DFT results

Q: What does PET-OMAD-S (machine-learned potential) give for La4AsPSe2 (C2)?
A: The cell volume (Z = 4) is 888.5 Å³.

Q: What does PET-OMAD-S (machine-learned potential) give for TaWMoAs3 (P-6m2)?
A: The cell volume V is 194.4 Å³ and the number of formula units Z is 2.